Computed values

crystal & space group & functional & remark & result \\
\hline
tetragonal CuGaRhO₄ & #91 & r²SCAN & - & unit cell volume 295.4 Å³; number of atoms in the cell 28; volume per atom 10.55 Å³ \\
rhombohedral AgIrS₂ & #160 & r²SCAN & - & unit cell volume (hexagonal axes) 211.6 Å³; number of formula units Z 3 \\
tetragonal strontium molybdate & - & r²SCAN & - & unit cell volume 350.9 Å³; number of formula units Z 4 \\
orthorhombic BaInNb₂N₅ & #33 & r²SCAN & - & unit cell volume (36 atoms) 633.6 Å³ \\
AlSiTe & R-3m & HSE & - & unit cell volume (hexagonal axes, Z = 6) 517.7 Å³ \\
monoclinic Pb₄OSe₃ & #11 & r²SCAN+rVV10 & - & unit cell volume (Z = 2) 437.6 Å³; volume per atom 27.35 Å³ \\
HfO2 & P42/nmc & SevenNet-0 (machine-learned potential) & - & unit cell volume (6 atoms) 67.67 Å³; volume per atom 11.28 Å³ \\
rhombohedral Tl₆WO₁₂ & #148 & r²SCAN & - & unit cell volume (hexagonal axes) 780.5 Å³; number of atoms in the cell 57; volume per atom 13.69 Å³ \\
trigonal Ta₂Mo & #164 & SevenNet-l3i5 (machine-learned potential) & - & unit cell volume 104.2 Å³; number of atoms in the cell 6 \\
monoclinic Zr₂TaSe₄Te₂ & #12 & r²SCAN & - & unit cell volume (Z = 2) 507.7 Å³ \\
monoclinic FeAlSi & #12 & MACE-MPA-0 (machine-learned potential) & - & unit cell volume 164.8 Å³; number of atoms in the cell 12 \\
monoclinic copper germanium selenide & #9 & r²SCAN & - & unit cell volume (24 atoms) 517.2 Å³ \\
orthorhombic NbNiAs₂ & #62 & GGA-PBE & - & unit cell volume 250.6 Å³; number of formula units Z 4 \\
orthorhombic SrZnSb₂ & #44 & r²SCAN & - & unit cell volume 450.7 Å³; number of atoms in the cell 16 \\
monoclinic Rb₂Cu₂Mn₂TeS₃ & #5 & GGA-PBEsol & not the ground state & unit cell volume 452.5 Å³; number of formula units Z 2; volume per atom 22.63 Å³ \\
Ir2SiO7 & C2/c & r²SCAN & - & unit cell volume 385.2 Å³; number of atoms in the cell 40 \\
pyrite-type OsS2 & Pa-3 & HSE & - & unit cell volume 176.0 Å³; number of atoms in the cell 12; volume per atom 14.67 Å³ \\
orthorhombic Mg₂AsN₃ & #36 & GGA-PBEsol & - & unit cell volume 288.7 Å³; number of atoms in the cell 24; volume per atom 12.03 Å³ \\
MgCd2PClI2 & Pm & r²SCAN & - & unit cell volume 235.2 Å³; number of atoms in the cell 7; volume per atom 33.60 Å³ \\
Sc2ON & Pmmn & r²SCAN & - & unit cell volume 89.44 Å³; number of formula units Z 2 \\
triclinic Hg₄AsP₇ & #1 & GGA-PBEsol & - & unit cell volume 276.5 Å³; number of atoms in the cell 12 \\
tetragonal Ba₄Zn & #139 & r²SCAN & - & unit cell volume 525.4 Å³; number of atoms in the cell 10 \\
ZrTiSi2 & Pmc21 & DFT-LDA & - & unit cell volume (8 atoms) 125.9 Å³ \\
ilmenite-type zinc metastannate & - & GGA-PBEsol & - & unit cell volume (hexagonal axes) 346.4 Å³; number of formula units Z 6 \\